DFT results

Formula	Symmetry	System	Functional	Energy of formation of a 5 nm nanocrystal based on surface slabs optimised with an ML potential instead of DFT [eV/atom]
Sn3Si	P-4m2	face: (0 0 1)	r2SCAN+rVV10, with faces that a learned potential relaxed and DFT didn't	0.318
Ba₂V₂O₇ (barium divanadate)	P1̄, No. 2	-	r2SCAN, with faces that a learned potential relaxed and DFT didn't	-2.969